r²SCAN run on ScCo2BSi (I4mm, no. 107) finished: phonon-limited basal-plane resistivity at 300 K = 13.77 uOhm cm, c-axis ρe-ph at 300 K = 6.758 uOhm cm, e-ph coupling constant = 0.227, electronic mean free path ℓ at 300 K = 11.35 nm
r2SCAN with HSE06 band edges run on TaW on amorphous alumina (remark: a learned potential made the glass; doubtful) finished: Schottky barrier height for holes = 4.62 eV
r2SCAN + SOC run on ZnSb2 (P2_1/c, no. 14), holes in the valence band (remark: The undoped crystal's own electrons and holes change the coefficient by 10 μV/K or more up to 10¹⁸ per cm³ at 600 K and up to 10¹⁹ at 900 K, and the second set's often at heavier doping and lower temperature too. Those values hang on the gap, and on giving electrons and holes the same relaxation time. r2SCAN usually makes a gap too narrow. HSE06 gives these bands a gap of 0.80 eV) finished: maximum PF/τ at 300 K = 8.6 ×10¹⁰ W/(m K² s), maximum PF/τ at 600 K = 17 ×10¹⁰ W/(m K² s), maximum PF/τ at 900 K = 24 ×10¹⁰ W/(m K² s)
r²SCAN run on Sr5Ru2N6 (C2/c, no. 15), recoil-free γ-ray resonance absorption by ruthenium-99 finished: isomer shift at Ru nuclei with respect to a metallic Ru absorber = 0.20 mm/s, electric quadrupole interaction parameter eQV_zz for ruthenium = -0.42 mm/s, EFG Vzz (Ru) = -5.40 ×10²¹ V/m², Ru quadrupolar asymmetry parameter ηQ = 0.92